At the r²SCAN+U level, Sr$_2$CuIrO$_6$ in #87 shows a volume of the conventional unit cell (Z = 2) of 246.0 Å³ and a volume per atom of 12.30 Å³.
At the DFT-LDA level, Nb$_4$Si$_3$GeTe$_4$ in #121 shows a cell volume of 490.0 Å³, a number of formula units Z of 2 and a volume per atom of 20.42 Å³.
According to BEEF-vdW, Pb4GeSn3 in P2 has a volume of the conventional unit cell of 319.2 Å³, a number of formula units Z of 1 and a volume per atom of 39.91 Å³.
At the MACE-MPA-0+D3(BJ) (machine-learned potential) level, PbSrHf$_2$O$_6$ in #25 shows a unit cell volume (Z = 1) of 141.9 Å³ and a volume per atom of 14.19 Å³.
At the r²SCAN level, Gd2Y2O4TeF2 in I4/mmm shows a unit-cell volume of 357.1 Å³ and a number of formula units Z of 2.
At the GGA-PBE level, Ag$_2$In$_3$ in #164 shows a conventional cell volume (Z = 1) of 120.1 Å³.
At the r²SCAN level, NiIrGe2 in Pmc21 shows a unit-cell volume (Z = 2) of 115.8 Å³ and a volume per atom of 14.48 Å³.
At the r²SCAN level, OsRhAl$_2$ in #225 shows a unit-cell volume of 213.0 Å³, a number of formula units Z of 4 and a volume per atom of 13.31 Å³.
At the rMS-RPBEl level, PdAuNiSn$_2$ in #156 shows a unit cell volume of 91.31 Å³ and a number of atoms in the cell of 5.
According to GGA-PBEsol, Ta$_3$V$_2$Cr$_4$ in #74 has a unit cell volume (Z = 4) of 497.5 Å³.
At the GGA-PBE level, BaCoF4 in Cmc21 shows a unit cell volume of 372.7 Å³ and a number of formula units Z of 4.
At the r²SCAN+rVV10 level, ZnBeB$_2$O$_5$ in #2 shows a unit cell volume (18 atoms) of 169.0 Å³.
According to r²SCAN, Sc$_2$SnO$_2$ in #139 has a volume of the unit cell (10 atoms) of 170.8 Å³.
According to rev-vdW-DF2, ZrTaNb$_2$N$_4$ in #187 has a cell volume V of 88.10 Å³ and a number of atoms in the cell of 8.
According to GGA-PBEsol, Ti4TaCu5 in P4/mmm has a unit cell volume of 139.4 Å³ and a number of formula units Z of 1.
According to PET-OMat-S (machine-learned potential), Sc8Ir4ZnIn in C2/m has a cell volume of 554.1 Å³ and a number of atoms in the cell of 28.
According to r²SCAN, MoB$_6$O$_{12}$ in #148 has a cell volume (hexagonal axes) of 602.5 Å³, a number of formula units Z of 3 and a volume per atom of 10.57 Å³.
According to GGA-PBEsol, La$_3$ZnN in #123 has a unit cell volume of 116.9 Å³ and a number of atoms in the cell of 5.
According to GGA-PBEsol, anatase TiO2 in I41/amd has a cell volume of 136.2 Å³, a number of formula units Z of 4 and a volume per atom of 11.35 Å³.
According to GGA-PBEsol, HfSi$_3$C$_2$Ge$_2$ in #160 has a volume of the conventional unit cell (hexagonal axes) of 354.3 Å³ and a number of formula units Z of 3.
At the r²SCAN level, K2InAlS4 in I-4 shows a conventional cell volume of 430.9 Å³ and a number of formula units Z of 2.
At the HSE level, SrGa$_4$O$_7$ in #15 shows a unit cell volume (Z = 4) of 686.7 Å³.
According to r²SCAN, cubic Ba$_2$BiSbO$_6$ has a cell volume of 631.2 Å³ and a number of atoms in the cell of 40.
At the vdW-DF-cx level, BiInTe in P-3m1 shows a cell volume (Z = 2) of 212.5 Å³.